Simulation summary

With PBEsol, we obtain for Ag (Fm-3m) a cell volume V (4 atoms) of 66.58 Å³.